Computed values

Task: estimate the r²SCAN+rVV10 result for La6Sb3P2Se (space group C2/m).
Answer: energy above hull (E_hull) 32 meV atom⁻¹, cohesive energy per atom 5.38 eV/atom, DOS(E_F) 0.23 per eV per atom, γ_bare 6.4 mJ/(mol K²), crystallographic density D_x 5.95 g/cc and spin-orbit-corrected formation energy per atom -1.751 eV/atom

Task: estimate the r²SCAN+rVV10 result for the palladium vanadium telluride Pd3VTe8 (space group C2/m, monoclinic).
Answer: energy above hull (E_hull) 51 meV atom⁻¹, cohesive energy per atom 3.54 eV/atom, DOS(E_F) 0.47 per eV per atom, γ_bare 13.3 mJ/(mol K²), crystallographic density D_x 7.68 g/cc and spin-orbit-corrected formation energy per atom -0.345 eV/atom

Task: estimate the r2SCAN result for intermetallic Mg3ZrNi4 (space group P4/mmm, tetragonal).
Answer: energy above hull (E_hull) 130 meV atom⁻¹, cohesive energy per atom 3.84 eV/atom, DOS(E_F) 0.44 per eV per atom, γ_bare 8.24 mJ/(mol K²) and crystallographic density D_x 5.65 g/cc

Q: What does r²SCAN+U+rVV10 give for AgMoCl6 (space group R-3)?
A: The energy above hull (E_hull) is 21 meV atom⁻¹, the DOS(E_F) is 0.36 per eV per atom, the γ_bare is 6.72 mJ/(mol K²) and the crystallographic density D_x is 3.79 g/cc.

Q: What does r2SCAN give for the barium cobalt aluminum silicide BaCoAl4Si2 (space group P4/mmm, tetragonal)?
A: The energy above hull (E_hull) is 63 meV atom⁻¹, the cohesive energy per atom is 4.15 eV/atom, the DOS(E_F) is 0.29 per eV per atom, the γ_bare is 5.44 mJ/(mol K²) and the crystallographic density D_x is 4.09 g/cc.

Q: What does r2SCAN give for intermetallic Ti3ZnGa4 (space group Pmna, orthorhombic)?
A: The energy above hull (E_hull) is 68 meV atom⁻¹, the cohesive energy per atom is 3.77 eV/atom, the DOS(E_F) is 0.48 per eV per atom, the γ_bare is 9.04 mJ/(mol K²) and the crystallographic density D_x is 6.57 g/cc.

Task: estimate the r2SCAN result for the scandium nickel iridium boride Sc2NiIr5B2 (space group P4/mbm, tetragonal).
Answer: energy above hull (E_hull) 28 meV atom⁻¹, cohesive energy per atom 6.82 eV/atom, DOS(E_F) 0.31 per eV per atom, γ_bare 7.4 mJ/(mol K²), crystallographic density D_x 14.37 g/cc and spin-orbit-corrected formation energy per atom -0.734 eV/atom

Q: What does r²SCAN+rVV10 give for Ge2 La6 Si1 Te3 (space group C2/m, monoclinic)?
A: The energy above hull (E_hull) is 15 meV atom⁻¹, the cohesive energy per atom is 5.27 eV/atom, the DOS(E_F) is 0.09 per eV per atom, the γ_bare is 2.6 mJ/(mol K²), the crystallographic density D_x is 5.91 g/cc and the spin-orbit-corrected formation energy per atom is -1.448 eV/atom.

Task: estimate the r2SCAN result for At1 C2 Ca2 (space group C2/c, monoclinic).
Answer: energy above hull (E_hull) 63 meV atom⁻¹, DOS(E_F) 0.55 per eV per atom, γ_bare 6.45 mJ/(mol K²), crystallographic density D_x 4.46 g/cc and spin-orbit-corrected formation energy per atom -0.557 eV/atom

Task: estimate the r²SCAN+rVV10 result for the cesium mercury bromide Cs4Hg3Br10 (space group I4/mmm, tetragonal).
Answer: energy above hull (E_hull) 9 meV atom⁻¹, cohesive energy per atom 2.47 eV/atom, DOS(E_F) 0.08 per eV per atom, γ_bare 3.4 mJ/(mol K²), crystallographic density D_x 5.26 g/cc and spin-orbit-corrected formation energy per atom -1.276 eV/atom

Q: What does r2SCAN give for SrLaB12 (space group Fm-3m)?
A: The energy above hull (E_hull) is 0.0 meV atom⁻¹, the cohesive energy per atom is 6.30 eV/atom, the DOS(E_F) is 0.07 per eV per atom, the γ_bare is 2.4 mJ/(mol K²) and the crystallographic density D_x is 4.09 g/cc.

Task: estimate the r2SCAN result for intermetallic Mg2NiCu4Zn (space group P4/mmm, tetragonal).
Answer: energy above hull (E_hull) 115 meV atom⁻¹, cohesive energy per atom 3.18 eV/atom, DOS(E_F) 0.36 per eV per atom, γ_bare 6.72 mJ/(mol K²) and crystallographic density D_x 6.81 g/cc

Task: estimate the r2SCAN result for intermetallic Sc3Pd2PtGa3 (space group P-62m, hexagonal).
Answer: energy above hull (E_hull) 27 meV atom⁻¹, cohesive energy per atom 4.79 eV/atom, DOS(E_F) 0.77 per eV per atom, γ_bare 16.38 mJ/(mol K²), crystallographic density D_x 8.05 g/cc and spin-orbit-corrected formation energy per atom -0.954 eV/atom

Q: What does r2SCAN give for the barium magnesium zinc silicide BaMgZn2Si2 (space group P-3m1, trigonal)?
A: The energy above hull (E_hull) is 52 meV atom⁻¹, the cohesive energy per atom is 2.96 eV/atom, the DOS(E_F) is 0.17 per eV per atom, the γ_bare is 2.34 mJ/(mol K²) and the crystallographic density D_x is 4.53 g/cc.

Task: estimate the r2SCAN result for LaNi2Si2N (space group I4/mmm).
Answer: energy above hull (E_hull) 25 meV atom⁻¹, cohesive energy per atom 5.53 eV/atom, DOS(E_F) 0.49 per eV per atom, γ_bare 6.96 mJ/(mol K²) and crystallographic density D_x 6.28 g/cc

Q: What does r2SCAN give for intermetallic Sc3CoAu2 (space group P4/mmm, tetragonal)?
A: The energy above hull (E_hull) is 10 meV atom⁻¹, the cohesive energy per atom is 4.62 eV/atom, the DOS(E_F) is 0.56 per eV per atom, the γ_bare is 7.98 mJ/(mol K²), the crystallographic density D_x is 8.95 g/cc and the spin-orbit-corrected formation energy per atom is -0.703 eV/atom.

Task: estimate the r2SCAN result for intermetallic Cu6Zn6Sn (space group Immm, orthorhombic).
Answer: energy above hull (E_hull) 77 meV atom⁻¹, cohesive energy per atom 2.75 eV/atom, DOS(E_F) 0.22 per eV per atom, γ_bare 6.8 mJ/(mol K²), crystallographic density D_x 8.26 g/cc and spin-orbit-corrected formation energy per atom -0.024 eV/atom

Q: What does r2SCAN give for intermetallic BaPd3Pt2 (space group P6/mmm, hexagonal)?
A: The energy above hull (E_hull) is 78 meV atom⁻¹, the cohesive energy per atom is 4.69 eV/atom, the DOS(E_F) is 0.80 per eV per atom, the γ_bare is 11.28 mJ/(mol K²), the crystallographic density D_x is 12.01 g/cc and the spin-orbit-corrected formation energy per atom is -0.389 eV/atom.

Q: What does r2SCAN give for the barium magnesium silicide BaMg5Si2 (space group Immm, orthorhombic)?
A: The energy above hull (E_hull) is 20 meV atom⁻¹, the cohesive energy per atom is 2.74 eV/atom, the DOS(E_F) is 0.22 per eV per atom, the γ_bare is 4.16 mJ/(mol K²) and the crystallographic density D_x is 2.74 g/cc.

Task: estimate the r2SCAN result for intermetallic Ca2Co2Ni15 (space group R-3m, rhombohedral).
Answer: energy above hull (E_hull) 22 meV atom⁻¹, cohesive energy per atom 4.42 eV/atom, DOS(E_F) 0.91 per eV per atom, γ_bare 40.9 mJ/(mol K²) and crystallographic density D_x 7.61 g/cc

Task: estimate the r2SCAN result for the scandium indium aluminum carbide Sc2InAlC (space group P4/mmm, tetragonal).
Answer: energy above hull (E_hull) 55 meV atom⁻¹, cohesive energy per atom 4.91 eV/atom, DOS(E_F) 0.13 per eV per atom, γ_bare 1.50 mJ/(mol K²) and crystallographic density D_x 4.76 g/cc

Q: What does r2SCAN give for the lanthanum ruthenium phosphide La5Ru19P12 (space group P-62m, hexagonal)?
A: The energy above hull (E_hull) is 4 meV atom⁻¹, the cohesive energy per atom is 5.89 eV/atom, the DOS(E_F) is 0.48 per eV per atom, the γ_bare is 40.3 mJ/(mol K²) and the crystallographic density D_x is 8.92 g/cc.

Q: What does r2SCAN give for intermetallic La6Co2Bi (space group Immm, orthorhombic)?
A: The energy above hull (E_hull) is 122 meV atom⁻¹, the cohesive energy per atom is 4.16 eV/atom, the DOS(E_F) is 0.84 per eV per atom, the γ_bare is 17.82 mJ/(mol K²), the crystallographic density D_x is 7.10 g/cc and the spin-orbit-corrected formation energy per atom is -0.226 eV/atom.

Task: estimate the r2SCAN result for intermetallic CeIr2Zn20 (space group Fd-3m, cubic).
Answer: energy above hull (E_hull) 9 meV atom⁻¹, cohesive energy per atom 2.31 eV/atom, DOS(E_F) 0.34 per eV per atom, γ_bare 18.2 mJ/(mol K²), crystallographic density D_x 8.62 g/cc and spin-orbit-corrected formation energy per atom -0.233 eV/atom

Q: What does r2SCAN give for PdPt7 (space group Fm-3m)?
A: The energy above hull (E_hull) is 0.0 meV atom⁻¹, the cohesive energy per atom is 5.50 eV/atom, the γ_bare is 35.68 mJ/(mol K²), the crystallographic density D_x is 20.08 g/cc and the spin-orbit-corrected formation energy per atom is -0.024 eV/atom.

Q: What does r2SCAN give for intermetallic ScZrIn6 (space group P4/mmm, tetragonal)?
A: The energy above hull (E_hull) is 20 meV atom⁻¹, the cohesive energy per atom is 3.36 eV/atom, the DOS(E_F) is 0.35 per eV per atom, the γ_bare is 6.56 mJ/(mol K²) and the crystallographic density D_x is 7.62 g/cc.

Q: What does r2SCAN give for the iridium zinc germanide Ir2ZnGe (space group P4/mmm, tetragonal)?
A: The energy above hull (E_hull) is 114 meV atom⁻¹, the cohesive energy per atom is 5.08 eV/atom, the DOS(E_F) is 0.33 per eV per atom, the γ_bare is 3.08 mJ/(mol K²), the crystallographic density D_x is 15.66 g/cc and the spin-orbit-corrected formation energy per atom is -0.156 eV/atom.

Q: What does r²SCAN+rVV10 give for the lanthanum chromium antimonide LaCrSb3 (space group Pbcm, orthorhombic)?
A: The energy above hull (E_hull) is 25 meV atom⁻¹, the cohesive energy per atom is 3.93 eV/atom, the DOS(E_F) is 0.43 per eV per atom, the γ_bare is 5.05 mJ/(mol K²), the crystallographic density D_x is 7.13 g/cc and the spin-orbit-corrected formation energy per atom is -0.662 eV/atom.

Q: What does r2SCAN give for SrPdAg2In (space group Imm2)?
A: The energy above hull (E_hull) is 90 meV atom⁻¹, the cohesive energy per atom is 3.17 eV/atom, the DOS(E_F) is 0.44 per eV per atom, the γ_bare is 5.15 mJ/(mol K²) and the crystallographic density D_x is 7.53 g/cc.

Q: What does r2SCAN give for NiRu5Ga6 (space group Immm)?
A: The energy above hull (E_hull) is 5 meV atom⁻¹, the cohesive energy per atom is 4.79 eV/atom, the DOS(E_F) is 0.49 per eV per atom, the γ_bare is 13.8 mJ/(mol K²) and the crystallographic density D_x is 10.24 g/cc.

Task: estimate the r2SCAN result for intermetallic CaFeAl3 (space group Pm-3m, cubic).
Answer: energy above hull (E_hull) 140 meV atom⁻¹, cohesive energy per atom 3.69 eV/atom, DOS(E_F) 0.22 per eV per atom, γ_bare 2.60 mJ/(mol K²) and crystallographic density D_x 3.12 g/cc

Task: estimate the r²SCAN+rVV10 result for Bi2 Cu2 In1 O4 Se2 (space group I4/mmm, tetragonal).
Answer: energy above hull (E_hull) 1 meV atom⁻¹, cohesive energy per atom 4.04 eV/atom, DOS(E_F) 0.19 per eV per atom, γ_bare 5.0 mJ/(mol K²), crystallographic density D_x 8.24 g/cc and spin-orbit-corrected formation energy per atom -0.982 eV/atom